HfTiTaN3 [I4mm]
functional: r²SCAN+SOC
volume of the conventional unit cell: 128.5 Å³
number of formula units Z: 2

RhPdCu2ZnAl3 [P4mm]
functional: r2SCAN meta-GGA
volume of the unit cell (8 atoms): 105.5 Å³

K5Sr2Sb3 [I4/mmm]
functional: r2SCAN meta-GGA
volume of the unit cell (Z = 2): 835.5 Å³

TaO [I-4m2]
functional: MACE-MPA-0 (machine-learned potential)
conventional cell volume: 51.03 Å³
number of formula units Z: 2
volume per atom: 12.76 Å³

CdZnS2 [P4/mmm]
functional: DFT (PBEsol)
volume of the conventional unit cell: 71.92 Å³
number of atoms in the cell: 4
volume per atom: 17.98 Å³

ZrMo2S8 [C2/m]
functional: HSE06+D3(BJ)
cell volume V: 468.9 Å³
number of atoms in the cell: 22
volume per atom: 21.31 Å³

Na2InGaSe4 [I-4]
functional: N12-SX
cell volume V (16 atoms): 457.2 Å³

TiMoN2 [P-6]
functional: r2SCAN meta-GGA
cell volume (12 atoms): 126.5 Å³

VTcCl6 [P31m]
functional: r²SCAN+rVV10
cell volume: 189.0 Å³
number of atoms in the cell: 8

MgLa2CoC [P4/mmm]
functional: MACE-MPA-0 (machine-learned potential)
unit cell volume: 109.3 Å³
number of atoms in the cell: 5

Ni4MgIn5Sn2 [P-42m]
functional: DFT (PBEsol)
cell volume V: 229.5 Å³
number of atoms in the cell: 12
volume per atom: 19.12 Å³

YGeS [P4/nmm]
functional: DFT (PBEsol)
unit cell volume (6 atoms): 121.2 Å³

RbKCa2Sb2 [P4mm]
functional: r2SCAN meta-GGA
volume of the unit cell: 241.9 Å³
number of formula units Z: 1

Y4Te7 [P-42m]
functional: r²SCAN+rVV10
cell volume V: 330.0 Å³
number of atoms in the cell: 11

Cu3O2 [R-3m]
functional: DFT (PBEsol)
volume of the unit cell (hexagonal axes): 184.7 Å³
number of formula units Z: 3

LiPd2Tl [I4/mmm]
functional: r2SCAN meta-GGA
conventional cell volume (Z = 2): 129.4 Å³

CuSb [P63/mmc]
functional: DFT (PBEsol)
unit cell volume (4 atoms): 75.32 Å³
volume per atom: 18.83 Å³

CrRh4CoAl2 [P4/mmm]
functional: SevenNet-l3i5 (machine-learned potential)
unit-cell volume: 107.4 Å³
number of atoms in the cell: 8

NiAl4Ge [P4/mmm]
functional: DFT (PBEsol)
unit cell volume: 99.94 Å³
number of formula units Z: 1

Ti2Ir6B [Fm-3m]
functional: DFT (PBEsol)
unit cell volume (Z = 4): 488.1 Å³

BePb3S4 [R-3m]
functional: DFT (PBEsol)
unit cell volume (hexagonal axes, Z = 3): 526.0 Å³

KGaSnS4 [I-4]
functional: rev-vdW-DF2
conventional cell volume (Z = 2): 394.0 Å³

AgMgVCl6 [P-31c]
functional: r²SCAN+U
cell volume (18 atoms): 407.3 Å³

Sr2Bi2O2S3 [C2/m]
functional: DFT (PBEsol)
unit cell volume: 399.1 Å³
number of formula units Z: 2
volume per atom: 22.17 Å³

cubic CsGeI3 [Pm-3m]
functional: DFT (PBEsol)
remark: doubtful: differences from other cells or methods may come from unequal k-meshes, smearings or other settings
cell volume V (5 atoms): 202.2 Å³

MnTeO4 [P2/c]
functional: r²SCAN+U
volume of the conventional unit cell (Z = 2): 141.8 Å³
volume per atom: 11.82 Å³

COSe [R3m]
functional: PET-OMat-S+D3(BJ) (machine-learned potential)
conventional cell volume (hexagonal axes): 212.6 Å³
number of atoms in the cell: 9
volume per atom: 23.62 Å³

Au2CuSn3 [Cmcm]
functional: PET-OMAD-S (machine-learned potential)
cell volume (Z = 4): 508.0 Å³

ThFeAl [Imma]
functional: r2SCAN meta-GGA
unit cell volume (12 atoms): 234.1 Å³

SrCa2PbO [P4/mmm]
functional: WC
conventional cell volume (Z = 1): 119.2 Å³

Y4CO3 [P2/c]
functional: r2SCAN meta-GGA
cell volume (16 atoms): 232.2 Å³

α-Ti
functional: vdW-DF3-opt1
unit cell volume (2 atoms): 33.46 Å³